First-principles data

compound  space group  method  result
IrHf  P4/mmm  AM05  density of states within about 0.2 eV of the Fermi level 0.745 states/eV per atom; mean Fermi velocity 5.197 10⁵ m/s
Ca2CuGe2  C2/m  hybrid DFT (HSE06)  density of states within about 0.2 eV of the Fermi level 0.266 states/eV per atom